Calculated properties

formula & space group & functional & Poisson's ratio (Hill average) & longitudinal speed of sound in a polycrystal [km/s] & transverse speed of sound in a polycrystal [km/s] & elastic Debye temperature [K] \\
\hline
Mn5Fe3 & R32 & PBEsol & 0.256 & 6.275 & 3.593 & 541.0 \\
AsSiW$_{6}$ & Pm$\bar{3}$ & PBEsol & 0.321 & 5.106 & 2.619 & 354.5 \\